DFT results

crystal; space group; functional; result
Cu2InGaW4O16; C2; DFT-HSE06; "volume of the conventional unit cell 548.0 Å³; number of atoms in the cell 48"
Sn2GeSiO8; P3; DFT-PBEsol; "cell volume V 238.0 Å³; number of formula units Z 1; volume per atom 19.84 Å³"
Nb6Ga2C; I4/mmm; DFT (LDA); unit-cell volume (18 atoms) 282.3 Å³
BaCu2; Cmmm; HSEsol; "conventional cell volume (Z = 2) 146.4 Å³; volume per atom 24.40 Å³"